Simulation summary

At the PET-OMat-S (machine-learned potential) level, In2Sr2PAs in P-6m2 (remark: doubtful: the cell is unstable against strain in DFT) shows an elastic stiffness constant C11 of 25.08 GPa, an elastic stiffness constant C12 of 51.14 GPa, an elastic stiffness constant C13 of 20.26 GPa, an elastic stiffness constant C33 of 39.47 GPa and an elastic stiffness constant C44 of 11.34 GPa. According to PET-OMat-S (machine-learned potential), Zn2In in I4/mmm has an elastic stiffness constant C11 of 60.67 GPa, an elastic stiffness constant C12 of 35.33 GPa, an elastic stiffness constant C13 of 31.39 GPa, an elastic stiffness constant C33 of 76.97 GPa and an elastic stiffness constant C44 of -3.86 GPa. At the MACE-MPA-0 (machine-learned potential) level, CaGeTe2O8 in R-3m shows an elastic stiffness constant C11 of 91.73 GPa, an elastic stiffness constant C12 of 141.9 GPa, an elastic stiffness constant C13 of -7.94 GPa, an elastic stiffness constant C33 of 99.93 GPa and an elastic stiffness constant C44 of -25.98 GPa. At the DFT (PBEsol) level, TaAuF6 in P42/mcm (fixed AgTaF6 cell) shows an elastic stiffness constant C11 of 53.39 GPa, an elastic stiffness constant C12 of 46.87 GPa, an elastic stiffness constant C13 of 37.26 GPa, an elastic stiffness constant C33 of 54.35 GPa and an elastic stiffness constant C44 of -0.06 GPa. At the MACE-MPA-0 (machine-learned potential) level, AlPtPdHf in F-43m shows an elastic stiffness constant C11 of 152.2 GPa, an elastic stiffness constant C12 of 169.7 GPa and an elastic stiffness constant C44 of 11.09 GPa. According to EAM (force field), Al3Au4 in I4/mmm (remark: doubtful: it relaxed to a cell whose proportions differ from the given one's by over 8%) has an elastic stiffness constant C11 of 105.3 GPa, an elastic stiffness constant C12 of 118.4 GPa, an elastic stiffness constant C13 of 95.46 GPa, an elastic stiffness constant C33 of 119.1 GPa and an elastic stiffness constant C44 of 28.93 GPa. According to PBE+D3, B4C in Cm (remark: in the model cell's axes, which needn't be the real crystal's) has an elastic stiffness constant C11 of 505 GPa, an elastic stiffness constant C12 of 103 GPa, an elastic stiffness constant C13 of 93.9 GPa, an elastic stiffness constant C33 of 564 GPa, an elastic stiffness constant C44 of 204 GPa and an elastic stiffness constant C66 of 189 GPa. At the HSE06 hybrid DFT level, ScNaO2 in R-3m (remark: doubtful: the cell is unstable against strain in DFT) shows an elastic stiffness constant C11 of 210.4 GPa, an elastic stiffness constant C12 of 57.52 GPa, an elastic stiffness constant C13 of 30.75 GPa, an elastic stiffness constant C33 of 303.9 GPa and an elastic stiffness constant C44 of -29.41 GPa. According to DFT (PBEsol), NbHfAs in P4/nmm (remark: doubtful: the cell is unstable against strain in DFT) has an elastic stiffness constant C11 of 177.3 GPa, an elastic stiffness constant C12 of 228.4 GPa, an elastic stiffness constant C13 of 101.2 GPa, an elastic stiffness constant C33 of 331.2 GPa and an elastic stiffness constant C44 of 59.53 GPa. According to DFT (PBEsol), Zn3CaSeTe3 in R3m (remark: doubtful: the cell is unstable against strain in DFT) has an elastic stiffness constant C11 of 67.36 GPa, an elastic stiffness constant C12 of 34.93 GPa, an elastic stiffness constant C13 of 28.64 GPa, an elastic stiffness constant C33 of 81.28 GPa and an elastic stiffness constant C44 of -11.83 GPa. At the SevenNet-l3i5 (machine-learned potential) level, CoNi3Mn in I4mm shows an elastic stiffness constant C11 of 114.1 GPa, an elastic stiffness constant C12 of 180.0 GPa, an elastic stiffness constant C13 of 145.7 GPa, an elastic stiffness constant C33 of 252.8 GPa and an elastic stiffness constant C44 of 124.3 GPa. According to DFT (PBEsol), AlAgCoTi in I-4m2 (remark: doubtful: the cell is unstable against strain in DFT) has an elastic stiffness constant C11 of 103.6 GPa, an elastic stiffness constant C12 of 221.4 GPa, an elastic stiffness constant C13 of 134.7 GPa, an elastic stiffness constant C33 of 178.6 GPa and an elastic stiffness constant C44 of 34.72 GPa. At the MACE-MPA-0 (machine-learned potential) level, MgCdY6Sn4 in P4/mmm (remark: doubtful: the cell is unstable against strain in DFT) shows an elastic stiffness constant C11 of 37.63 GPa, an elastic stiffness constant C12 of 75.54 GPa, an elastic stiffness constant C13 of 42.11 GPa, an elastic stiffness constant C33 of 60.92 GPa and an elastic stiffness constant C44 of -1.95 GPa. At the PET-OMAD-S (machine-learned potential) level, SnPb2SiP4 in I-4 shows an elastic stiffness constant C11 of 105.6 GPa, an elastic stiffness constant C12 of 60.42 GPa, an elastic stiffness constant C13 of 35.20 GPa, an elastic stiffness constant C33 of 39.53 GPa and an elastic stiffness constant C44 of 10.62 GPa.